Calculated properties

Calculations on Cs2NaRhF6 (space group Fm-3m) ((001)-plane biaxial strain: +1.5%) with r2SCAN yield a calculated minimum vertical band gap of 2.506 eV.
Calculations on a film of R-3m B(01-12) on P42/mnm Bi2MgO6(100) with r2SCAN+rVV10 yield a work per unit area to separate the interface into two free surfaces of 5.11 J/m^2 and a minimum atom–atom distance between film and substrate of 1.37 Å.